DFT results

Rh (001) on CaTiO3 (100) by r²SCAN+rVV10 (remark: this method failed a lab check: a work of adhesion's change between two substrates) -> work of separation W_sep 1.43 J/m^2, W_adh (upper limit 2 × metal surface energy) 1.43 J/m^2, contact angle 122 °
CoGa3 (111) (P4_2/mnm) on top of Zr2InN (0001) (P6_3/mmc) by r²SCAN+rVV10 -> work of separation W_sep 3.69 J/m^2, minimum distance across the interface d_min 2.72 Å, work function of CoGa3 minus that of Zr2InN -0.10 eV
CuSe2 (101) (Pnnm) on top of NbPd3 (001) (I4/mmm) by r²SCAN+rVV10 -> work of separation W_sep 3.20 J/m^2, minimum distance across the interface d_min 2.43 Å, work function of CuSe2 minus that of NbPd3 0.424 eV
ThOS (001) (P4/nmm) on top of AlGaAs2 (001) (P-4m2) [zincblende (100)] by r²SCAN+rVV10 -> work of separation W_sep 0.994 J/m^2, minimum distance across the interface d_min 2.57 Å, interface dipole Δ -0.202 eV
Ag (001) on Ni2B (112) by r²SCAN+rVV10 -> work of separation W_sep 2.58 J/m^2, W_adh (upper limit 2 × metal surface energy) 2.58 J/m^2, contact angle 6 °, equilibrium interface separation d_eq 1.63 Å
ZrTe3 (001) (P2_1/m) on top of W (110) (Im-3m) by r²SCAN+rVV10 -> work of separation W_sep 1.77 J/m^2, minimum distance across the interface d_min 2.77 Å, work function of ZrTe3 minus that of W 0.0117 eV
Pm-3m NbRh3(100) on P4/mmm TiAlN2(001) [rock salt (100)] by r²SCAN+rVV10 -> work of separation W_sep 3.55 J/m^2, minimum distance across the interface d_min 2.27 Å, work function of NbRh3 minus that of TiAlN2 3.03 eV
In (101) on BaO (001) by r²SCAN+rVV10 (remark: this method failed its lab check) -> work of separation W_sep 0.75 J/m^2, W_adh (upper limit 2 × metal surface energy) 0.75 J/m^2, contact angle 63 °
P63/mmc V2AlC(0001) on Pm-3m Rb3AuO(110) by r²SCAN+rVV10 (remark: this method failed a lab check: work of separation) -> work of separation W_sep 0.49 J/m^2
ScSe (100) (Fm-3m) on top of ScAs (100) (Fm-3m) by r²SCAN+rVV10 -> work of separation W_sep 1.73 J/m^2, minimum distance across the interface d_min 2.67 Å, work function of ScSe minus that of ScAs -1.36 eV
AgMg(110) on TiSi2(111) (C54 structure) by r²SCAN+rVV10 -> work of separation W_sep 1.57 J/m^2, W_adh (upper limit 2 × metal surface energy) 1.57 J/m^2, contact angle 64 °, equilibrium interface separation d_eq 1.91 Å
HfO2 (001) (P4_2/nmc) on top of HfZrO4 (001) (P2_1) [ferroelectric hafnia (100)] by r²SCAN+rVV10 -> work of separation W_sep 3.67 J/m^2, minimum distance across the interface d_min 2.13 Å, interface dipole Δ 0.04 eV